DFT results

Rb2KVI6 (space group R-3) was studied in r2SCAN+U+rVV10, where its electron band mass equals 13.00 mₑ.

Cd2HgAsI3 (space group Pm) was studied in r²SCAN, where its electron band mass equals 0.17 mₑ.

Cr2TiO5 (space group C2/c) was studied in r2SCAN+U, where its electron band mass equals 2.90 mₑ.

Within HSE06+D3(BJ), C7H5Br2NO2 (space group P-1) (-1.5% uniaxial strain along [001]) (remark: doubtful) is found to have an electron band mass of 4.83 mₑ.

MgHfTeO6 (space group P-31c) was studied in r²SCAN, where its electron band mass equals 0.61 mₑ.

Within TASK, C2H6N10O2 (space group P-1) (+1% biaxial strain in the (001) plane) (remark: doubtful) is found to have an electron band mass of 4.81 mₑ.

Within HSE06, Ag2GaBSe2S2 (space group C2) is found to have an electron band mass of 0.18 mₑ.

FeInCrF6 (space group C2) was studied in r2SCAN+U, where its electron band mass equals 2.40 mₑ.

LuI3 (space group R-3) was studied in r2SCAN+rVV10, where its electron band mass equals 1.30 mₑ.

RbKPtH2 (space group R3m) was studied in EV93, where its electron band mass equals 0.75 mₑ.

Within r2SCAN+rVV10, Tl2CeAg2Te4 (space group C2/m) is found to have an electron band mass of 31.00 mₑ.

Within LDA, CdMg2Zn2STe4 (space group Cm) is found to have an electron band mass of 0.11 mₑ.

Within r2SCAN+rVV10, CuSe6Cl2 (space group P-1) is found to have an electron band mass of 4.30 mₑ.

Rb2CdCl2Br2 (space group I4/mmm) was studied in BEEF-vdW, where its electron band mass equals 0.46 mₑ.

Within BEEF-vdW, CB4Cl6O (space group R3m) (at 1 gigapascals) is found to have an electron band mass of 3.53 mₑ.

KTiVBr6 (space group C2/c) was studied in r2SCAN+U+rVV10, where its electron band mass equals 22.00 mₑ.

Within r²SCAN, TbYO2(OH)2 (space group Pm) is found to have an electron band mass of 0.50 mₑ.

LiC2O2 (space group C2/m) was studied in r²SCAN, where its electron band mass equals 4.40 mₑ.

Sr3SiO5 (space group P4/ncc) was studied in r²SCAN, where its electron band mass equals 0.43 mₑ.

SnO (space group Pbcm) was studied in r2SCAN+rVV10, where its electron band mass equals 0.38 mₑ.

AsPoBr (space group P3m1) was studied in r2SCAN+rVV10, where its electron band mass equals 0.16 mₑ.

SnGeSi4 (space group I-4m2) was studied in r²SCAN, where its electron band mass equals 0.27 mₑ.

Within HSE06, SrHOCl (space group P63mc) is found to have an electron band mass of 0.41 mₑ.

Within r2SCAN+rVV10, RbAgCu2Br4 (space group I222) is found to have an electron band mass of 0.47 mₑ.